Calculated properties

Calculations on Fe4Ni (#87) with r2SCAN+rVV10 yield a net magnetic moment of 11.94 μB per formula unit. With HSE06+D3, we obtain for AuF4 (#43) a net magnetic moment of 0.00 μB per formula unit. Calculations on Cs2NpO4 (#139) with r2SCAN+U yield a net magnetic moment of 0.00 μB per formula unit. With r2SCAN+rVV10, we obtain for Ca2Hf2OF12 (Cm) a net magnetic moment of 0.00 μB per formula unit. Calculations on orthorhombic Cr7C3 with PBE0 yield a net magnetic moment of 2.0 μB per formula unit. With DFT (PBEsol), we obtain for NaGaS2 (#122) a net magnetic moment of 0.00 μB per formula unit. With r2SCAN meta-GGA, we obtain for Co21Ga2B6 (#225) a net magnetic moment of 25.96 μB per formula unit. With revPBE, we obtain for pyrite FeS2 a net magnetic moment of 0.00 μB per formula unit. With r2SCAN+U, we obtain for Li4CoSbO6 (#5) a net magnetic moment of 0.00 μB per formula unit. With HSE06 hybrid DFT, we obtain for Bi2CuGaO6 (R3) a net magnetic moment of 0.00 μB per formula unit. With optB88-vdW, we obtain for MnFeGe (#59) (remark: other calculations of this phase find no net moment) a net magnetic moment of 4.76 μB per formula unit. Calculations on Cr2FeSi2P10 (P21/c) with DFT (PBE) (remark: another spin order may be lower) yield a net magnetic moment of 4.02 μB per formula unit.